{"compound": "VNb6In", "space_group": "Pm-3", "method": "SOGGA11", "cell volume V (Z = 1) [Å³]": 144.7}
{"compound": "Sr2BiNbO6", "space_group": "I4/m", "method": "GGA-PBEsol", "volume of the unit cell [Å³]": 292.2, "number of atoms in the cell": 20}
{"compound": "Sn4As3", "space_group": "R-3m", "method": "vdW-DF2", "unit cell volume (hexagonal axes, 21 atoms) [Å³]": 639.9, "volume per atom [Å³]": 30.47}
{"compound": "layered LiNbO2", "method": "MACE-MPA-0 (machine-learned potential)", "conventional cell volume [Å³]": 81.24, "number of atoms in the cell": 8}
{"compound": "MgMnO3", "space_group": "R-3", "method": "r²SCAN+U", "unit-cell volume (hexagonal axes, Z = 6) [Å³]": 290.1}
{"compound": "Ba2ZnS2F2", "space_group": "P-4m2", "method": "r²SCAN", "conventional cell volume (7 atoms) [Å³]": 151.5}
{"compound": "HfTi3Ta4Ge4", "space_group": "I4mm", "method": "PET-OMAD-S (machine-learned potential)", "cell volume [Å³]": 409.6, "number of formula units Z": 2}
{"compound": "LiICl4", "space_group": "C2/c", "method": "r²SCAN+D4", "volume of the conventional unit cell (24 atoms) [Å³]": 608.4, "volume per atom [Å³]": 25.35}